monoclinic lanthanum diarsenide (LaAs₂) in P2₁/c, no. 14 | r2SCAN+rVV10 | average on-site IFC (La): 118 N/m | average on-site IFC (As): 112 N/m
K2Ni(CO3)2·4H2O in P21/c | r2SCAN+U+rVV10 | average on-site IFC (K): 47 N/m | average on-site IFC (Ni): 220 N/m | average on-site IFC (H): 232 N/m | average on-site IFC (C): 890 N/m | average on-site IFC (O): 442 N/m
RbMn2Cl5 in Cmcm | r2SCAN+U+rVV10 | average on-site IFC (Rb): 40 N/m | average on-site IFC (Mn): 81 N/m | average on-site IFC (Cl): 62 N/m
orthorhombic Ge1 Se3 Te1 Zr1 in Cmc2₁, no. 36 | r2SCAN+rVV10 | average on-site IFC (Zr): 194 N/m | average on-site IFC (Ge): 140 N/m | average on-site IFC (Te): 116 N/m | average on-site IFC (Se): 115 N/m
TlCu(SO4)(OH) in P21/m | r2SCAN+rVV10 | average on-site IFC (Tl): 35 N/m | average on-site IFC (Cu): 228 N/m | average on-site IFC (H): 275 N/m | average on-site IFC (S): 1152 N/m | average on-site IFC (O): 357 N/m
hexagonal Ga1 N3 Ti4 in P6₃/mmc, no. 194 | r2SCAN meta-GGA | average on-site IFC (Ga): 103 N/m | average on-site IFC (Ti): 252 N/m | average on-site IFC (N): 259 N/m
monoclinic Co3 La1 O6 in C2/m, no. 12 | r2SCAN+U | average on-site IFC (La): 156 N/m | average on-site IFC (Co): 508 N/m | average on-site IFC (O): 257 N/m
hexagonal O12 Se2 Tl1 V3 in P6₃, no. 173 | r2SCAN+rVV10 | average on-site IFC (Tl): 17 N/m | average on-site IFC (V): 585 N/m | average on-site IFC (Se): 514 N/m | average on-site IFC (O): 250 N/m
In3GaO6 in Ia-3 | r2SCAN meta-GGA | average on-site IFC (In): 280 N/m | average on-site IFC (Ga): 207 N/m | average on-site IFC (O): 196 N/m
monoclinic Al3 Cr1 O6 in Pc, no. 7 | r2SCAN+U | average on-site IFC (Al): 320 N/m | average on-site IFC (Cr): 442 N/m | average on-site IFC (O): 289 N/m
olivine lithium cobalt arsenate | r2SCAN+U | average on-site IFC (Li): 45 N/m | average on-site IFC (Co): 167 N/m | average on-site IFC (As): 783 N/m | average on-site IFC (O): 255 N/m
orthorhombic Al1 Ca2 In1 Se5 in Cmc2₁, no. 36 | r2SCAN+rVV10 | average on-site IFC (Ca): 55 N/m | average on-site IFC (In): 107 N/m | average on-site IFC (Al): 178 N/m | average on-site IFC (Se): 103 N/m
Mg2MnNbO6 in P1 | r2SCAN+U | average on-site IFC (Mg): 166 N/m | average on-site IFC (Mn): 298 N/m | average on-site IFC (Nb): 480 N/m | average on-site IFC (O): 209 N/m
tetragonal Hg3 Mg1 Te4 in I4̄2m, no. 121 | r2SCAN+rVV10 | average on-site IFC (Mg): 79 N/m | average on-site IFC (Hg): 62 N/m | average on-site IFC (Te): 101 N/m
tetragonal Ba2 Hf1 N4 Zr1 in P4mm, no. 99 | r2SCAN meta-GGA | average on-site IFC (Ba): 77 N/m | average on-site IFC (Hf): 403 N/m | average on-site IFC (Zr): 381 N/m | average on-site IFC (N): 179 N/m
monoclinic C₂H₁₂ClNNa₂O₈P₂ in P2₁/m, no. 11 | r2SCAN+rVV10 | average on-site IFC (Cl): 50 N/m
Co8Ir in I4/mmm | r2SCAN meta-GGA | average on-site IFC (Co): 151 N/m | average on-site IFC (Ir): 226 N/m
YCuS2 in Pnma | r2SCAN meta-GGA | average on-site IFC (Y): 131 N/m | average on-site IFC (Cu): 48 N/m | average on-site IFC (S): 122 N/m
AgGaTeSe in I212121 | r2SCAN+rVV10 | average on-site IFC (Ag): 50 N/m | average on-site IFC (Ga): 138 N/m | average on-site IFC (Te): 129 N/m | average on-site IFC (Se): 122 N/m
monoclinic Ag1 F6 Rh1 in P2₁/c, no. 14 | r2SCAN meta-GGA | average on-site IFC (Ag): 146 N/m | average on-site IFC (Rh): 737 N/m | average on-site IFC (F): 137 N/m
rhombohedral C1 Hf4 N3 in R3̄m, no. 166 | r2SCAN meta-GGA | average on-site IFC (Hf): 239 N/m | average on-site IFC (C): 267 N/m | average on-site IFC (N): 194 N/m
monoclinic Ag1 C2 N2 Na1 in C2/c, no. 15 | r2SCAN meta-GGA | average on-site IFC (Na): 44 N/m | average on-site IFC (Ag): 135 N/m | average on-site IFC (C): 695 N/m | average on-site IFC (N): 636 N/m
monoclinic Ba1 Ga1 Ge1 N1 Sr1 in P2₁/m, no. 11 | r2SCAN+rVV10 | average on-site IFC (Ba): 81 N/m | average on-site IFC (Sr): 69 N/m | average on-site IFC (Ga): 171 N/m | average on-site IFC (Ge): 97 N/m | average on-site IFC (N): 126 N/m
tetragonal Bi2 Er1 I1 O4 in P4/mmm, no. 123 | r2SCAN meta-GGA | average on-site IFC (Er): 174 N/m | average on-site IFC (Bi): 210 N/m | average on-site IFC (O): 152 N/m | average on-site IFC (I): 45 N/m
monoclinic Au1 Cu1 S2 Se2 in P2₁/m, no. 11 | r2SCAN meta-GGA | average on-site IFC (Cu): 64 N/m | average on-site IFC (Au): 197 N/m | average on-site IFC (Se): 143 N/m | average on-site IFC (S): 139 N/m
orthorhombic Al2 F2 O8 P2 Sr1 in P2₁2₁2₁, no. 19 | r2SCAN meta-GGA | average on-site IFC (Sr): 117 N/m | average on-site IFC (Al): 345 N/m | average on-site IFC (P): 1048 N/m | average on-site IFC (O): 376 N/m | average on-site IFC (F): 182 N/m
monoclinic silver(I) tellurite (Ag₂TeO₃) in P2₁/c, no. 14 | r2SCAN meta-GGA | average on-site IFC (Ag): 50 N/m | average on-site IFC (Te): 458 N/m | average on-site IFC (O): 165 N/m
tetragonal Au1 In1 Te2 in I4̄2m, no. 121 | r2SCAN+rVV10 | average on-site IFC (Au): 104 N/m | average on-site IFC (In): 100 N/m | average on-site IFC (Te): 114 N/m
tetragonal As1 Ni1 Rh1 in P4/nmm, no. 129 | r2SCAN meta-GGA | average on-site IFC (Ni): 158 N/m | average on-site IFC (Rh): 129 N/m | average on-site IFC (As): 202 N/m
tetragonal Cu1 Ga3 La1 in I4mm, no. 107 | r2SCAN meta-GGA | average on-site IFC (La): 101 N/m | average on-site IFC (Cu): 107 N/m | average on-site IFC (Ga): 94 N/m
cubic Fr₂NaCmBr₆ in Fm3̄m, no. 225 | r2SCAN+rVV10 | average on-site IFC (Fr): 15 N/m | average on-site IFC (Na): 40 N/m | averaged Cm onsite IFC: 148 N/m | average on-site IFC (Br): 47 N/m
orthorhombic Ag1 S3 Ta1 in Cmcm, no. 63 | r2SCAN meta-GGA | average on-site IFC (Ag): 63 N/m | average on-site IFC (Ta): 283 N/m | average on-site IFC (S): 163 N/m